DFT results

La2Ni2Sn in Immm / GGA-PBEsol / bulk resistivity at room temperature: 54 micro-ohm cm
Nb-W-Mo compound NbWMo$_{2}$ in Fm$\bar{3}$m / r²SCAN / bulk resistivity at room temperature: 5 micro-ohm cm
C15 YIr2 in Fd-3m / GGA-PBEsol / bulk resistivity at room temperature: 73 micro-ohm cm
C15 LaNi$_{2}$ in Fd$\bar{3}$m / r²SCAN / bulk resistivity at room temperature: 34 micro-ohm cm